{"compound": "Cd2GeTe4", "space_group": "I-4", "method": "WC", "cell volume V (Z = 2) [Å³]": 451.0}
{"compound": "TiNi3Ge2", "space_group": "P63/mmc", "method": "GGA-PBEsol", "cell volume V (Z = 2) [Å³]": 148.9}
{"compound": "PbSnSeTe", "space_group": "P21/m", "method": "LDA", "cell volume V (Z = 2) [Å³]": 229.4, "volume per atom [Å³]": 28.68}
{"compound": "Au9In3Bi2Sb", "space_group": "R3", "method": "r²SCAN", "cell volume V (hexagonal axes, 45 atoms) [Å³]": 1032}
{"compound": "BaFeOSI", "space_group": "C2/m", "method": "r²SCAN", "cell volume V (20 atoms) [Å³]": 589.0, "volume per atom [Å³]": 29.45}
{"compound": "Ag2CuSbSe4", "space_group": "I-42m", "method": "HSE", "cell volume V (16 atoms) [Å³]": 418.4, "volume per atom [Å³]": 26.15}
{"compound": "WReS2Te2", "space_group": "P-6m2", "method": "optB88-vdW", "cell volume V [Å³]": 135.5, "number of atoms in the cell": 6}
{"compound": "CdZn4Te5", "space_group": "R3m", "method": "r2SCAN+SOC", "cell volume V (hexagonal axes) [Å³]": 895.9, "number of formula units Z": 3}
{"compound": "GeSi5", "space_group": "P3m1", "method": "PET-MAD-S 1.6 (machine-learned potential)", "cell volume V [Å³]": 123.3, "number of atoms in the cell": 6}
{"compound": "LaAlTaNbO8", "space_group": "P2", "method": "HSE", "cell volume V (Z = 1) [Å³]": 144.8}
{"compound": "Tl6Ti2O7", "space_group": "C2/m", "method": "r2SCAN+rVV10", "cell volume V [Å³]": 599.1, "number of atoms in the cell": 30}
{"compound": "Cs2NaPuCl6", "space_group": "I4/m", "method": "r2SCAN+U", "cell volume V [Å³]": 647.4, "number of atoms in the cell": 20}
{"compound": "Ru2PtNi", "space_group": "Cmmm", "method": "HSE", "cell volume V [Å³]": 105.1, "number of atoms in the cell": 8}
{"compound": "Cs2TeSe4", "space_group": "C2/m", "method": "r2SCAN+rVV10", "cell volume V (14 atoms) [Å³]": 491.7}
{"compound": "SrPtZn2Ga", "space_group": "Imm2", "method": "r2SCAN+SOC", "cell volume V (10 atoms) [Å³]": 200.6}
{"compound": "Na2BaHg2O4", "space_group": "P4/nbm", "method": "r²SCAN", "cell volume V (Z = 2) [Å³]": 348.3}
{"compound": "Sn6O", "space_group": "P-31c", "method": "rev-vdW-DF2", "cell volume V (14 atoms) [Å³]": 336.3}
{"compound": "Zr5As3", "space_group": "P63/mcm", "method": "r²SCAN", "cell volume V (16 atoms) [Å³]": 312.0}
{"compound": "SrAu2O2", "space_group": "I41/amd", "method": "r²SCAN", "cell volume V [Å³]": 350.5, "number of atoms in the cell": 20}
{"compound": "K4PtP2S8", "space_group": "P-1", "method": "HSE", "cell volume V [Å³]": 414.3, "number of atoms in the cell": 15}
{"compound": "K4Tl8La4SeS11", "space_group": "Pm", "method": "r2SCAN+rVV10", "cell volume V [Å³]": 878.6, "number of formula units Z": 1}
{"compound": "In5P2As2Sb", "space_group": "Imm2", "method": "LDA", "cell volume V [Å³]": 550.4, "number of formula units Z": 2, "volume per atom [Å³]": 27.52}
{"compound": "Cs7Zn12InSe16", "space_group": "P1", "method": "r2SCAN+rVV10", "cell volume V [Å³]": 1000, "number of formula units Z": 1}
{"compound": "Hf4PtZn", "space_group": "Cmmm", "method": "r²SCAN", "cell volume V [Å³]": 233.1, "number of atoms in the cell": 12}
{"compound": "AlBN2", "space_group": "P-4m2", "method": "GGA-PBEsol", "cell volume V (4 atoms) [Å³]": 32.27}
{"compound": "Ra16Lu8Ta7NbO48", "space_group": "Fm-3m", "method": "PBE0", "cell volume V (320 atoms) [Å³]": 4848, "volume per atom [Å³]": 15.15}
{"compound": "Al4Ni3Ag", "space_group": "P-4m2", "method": "r²SCAN", "cell volume V [Å³]": 105.7, "number of atoms in the cell": 8}
{"compound": "Mg4Zn2Al", "space_group": "R-3m", "method": "r²SCAN", "cell volume V (hexagonal axes) [Å³]": 408.9, "number of atoms in the cell": 21, "volume per atom [Å³]": 19.47}
{"compound": "TaGeP", "space_group": "P4/nmm", "method": "N12", "cell volume V [Å³]": 90.70, "number of atoms in the cell": 6}
{"compound": "Ca2SnGeTe4", "space_group": "Imma", "method": "r2SCAN+rVV10", "cell volume V [Å³]": 986.2, "number of atoms in the cell": 32, "volume per atom [Å³]": 30.82}
{"compound": "TiNbCAs", "space_group": "P63mc", "method": "LDA", "cell volume V [Å³]": 105.6, "number of formula units Z": 2}
{"compound": "Sc6P5Cl", "space_group": "C2/m", "method": "r²SCAN", "cell volume V (24 atoms) [Å³]": 452.4}